[derived from HSE06, and from the study of self-trapping (r2SCAN, with the carrier's self-interaction removed)] Cs2TeBrClF4 (P-1, No. 2): theoretical energy gap minus the level depth of the self-trapped hole polaron = 2.08 eV